{"compound": "PbO", "space_group": "Aem2", "method": "r2SCAN+rVV10", "in-plane electron effective mass [m0]": 0.27, "m*_DOS (electrons) [m0]": 0.86, "CB effective density of states at 300 K [per cm³]": 2e+19, "splitting between the lowest and second-lowest conduction bands [eV]": 1.11, "effective mass (holes) [m0]": 1.8, "effective mass of holes within the layers [m0]": 2.3}
{"compound": "P2 Pt1 S6", "space_group": "C2, #5", "method": "r2SCAN+rVV10", "in-plane electron effective mass [m0]": 0.90, "m*_DOS (electrons) [m0]": 1.9, "CB effective density of states at 300 K [per cm³]": 6.4e+19, "splitting between the lowest and second-lowest conduction bands [eV]": 0.34, "effective mass (holes) [m0]": 1.7, "effective mass of holes within the layers [m0]": 1.4}
{"compound": "Ga1 Ge1 I1", "space_group": "Cmcm, #63", "method": "r2SCAN+rVV10", "in-plane electron effective mass [m0]": 0.18, "m*_DOS (electrons) [m0]": 0.54, "CB effective density of states at 300 K [per cm³]": 1e+19, "splitting between the lowest and second-lowest conduction bands [eV]": 0.00, "effective mass (holes) [m0]": 0.16, "effective mass of holes within the layers [m0]": 0.11}
{"compound": "AlH2P3O10·2H2O", "space_group": "P2/c", "method": "r2SCAN+rVV10", "in-plane electron effective mass [m0]": 0.53, "m*_DOS (electrons) [m0]": 0.52, "CB effective density of states at 300 K [per cm³]": 9.3e+18, "splitting between the lowest and second-lowest conduction bands [eV]": 1.11, "effective mass (holes) [m0]": 4.2, "effective mass of holes within the layers [m0]": 3.0}
{"compound": "Br1 Dy1 H2 O2", "space_group": "P2_1/m, #11", "method": "r2SCAN+rVV10", "in-plane electron effective mass [m0]": 1.2, "m*_DOS (electrons) [m0]": 1.1, "CB effective density of states at 300 K [per cm³]": 2.8e+19, "splitting between the lowest and second-lowest conduction bands [eV]": 0.71, "effective mass (holes) [m0]": 1.5, "effective mass of holes within the layers [m0]": 1.1}
{"compound": "Bi1 Se2", "space_group": "C2/m, #12", "method": "r2SCAN+rVV10", "in-plane electron effective mass [m0]": 0.19, "m*_DOS (electrons) [m0]": 0.22, "CB effective density of states at 300 K [per cm³]": 2.5e+18, "splitting between the lowest and second-lowest conduction bands [eV]": 1.14, "effective mass (holes) [m0]": 0.61, "effective mass of holes within the layers [m0]": 0.46}
{"compound": "Br1 Cd1 I1 O2 Pb2", "space_group": "Cm, #8", "method": "r2SCAN+rVV10", "in-plane electron effective mass [m0]": 0.35, "m*_DOS (electrons) [m0]": 0.81, "CB effective density of states at 300 K [per cm³]": 1.8e+19, "splitting between the lowest and second-lowest conduction bands [eV]": 0.61, "effective mass (holes) [m0]": 1.3, "effective mass of holes within the layers [m0]": 1.2}
{"compound": "ScInSe3", "space_group": "Cmc21", "method": "r2SCAN+rVV10", "in-plane electron effective mass [m0]": 0.33, "m*_DOS (electrons) [m0]": 2.2, "CB effective density of states at 300 K [per cm³]": 8.3e+19, "splitting between the lowest and second-lowest conduction bands [eV]": 0.00, "effective mass (holes) [m0]": 0.63, "effective mass of holes within the layers [m0]": 1.9}
{"compound": "Al1 Bi1 Cl6", "space_group": "P2_1/c, #14", "method": "r2SCAN+rVV10", "in-plane electron effective mass [m0]": 3.8, "m*_DOS (electrons) [m0]": 5.2, "CB effective density of states at 300 K [per cm³]": 3e+20, "splitting between the lowest and second-lowest conduction bands [eV]": 0.00, "effective mass (holes) [m0]": 22, "effective mass of holes within the layers [m0]": 21}
{"compound": "Ag1 Hg2 N1 O5", "space_group": "Pnma, #62", "method": "r2SCAN+rVV10", "in-plane electron effective mass [m0]": 0.46, "m*_DOS (electrons) [m0]": 0.77, "CB effective density of states at 300 K [per cm³]": 1.7e+19, "splitting between the lowest and second-lowest conduction bands [eV]": 0.71, "effective mass (holes) [m0]": 3.2, "effective mass of holes within the layers [m0]": 2.5}
{"compound": "Cl2 Hg1 O2 Pb2", "space_group": "C2/m, #12", "method": "r2SCAN+rVV10", "in-plane electron effective mass [m0]": 0.45, "m*_DOS (electrons) [m0]": 0.61, "CB effective density of states at 300 K [per cm³]": 1.2e+19, "splitting between the lowest and second-lowest conduction bands [eV]": 0.70, "effective mass (holes) [m0]": 1.1, "effective mass of holes within the layers [m0]": 1.1}
{"compound": "C30H22Co2N4O10", "space_group": "P-1, #2", "method": "r2SCAN+rVV10", "in-plane electron effective mass [m0]": 1.5, "m*_DOS (electrons) [m0]": 2.4, "CB effective density of states at 300 K [per cm³]": 9.6e+19, "spacing of the two lowest conduction bands in the spin channel of the CBM [eV]": 0.34, "spin splitting between the conduction band edges [eV]": 0.13, "effective hole mass for density of states calculations [m0]": 13}